compound & symmetry & functional & result \\
\hline
FeNb₃Se₆ & P6₃22, hexagonal & Meep, on r2SCAN & wire-grid polarizer extinction ratio at 365 nm 23.3 dB; TM transmittance of the wire-grid polarizer at 365 nm 67 % \\
elpasolite Cs₂NaLaI₆ & - & PBEsol, at the ground state's structure & Ce(III) 5d level depth below E_C (est.) 0.84 eV \\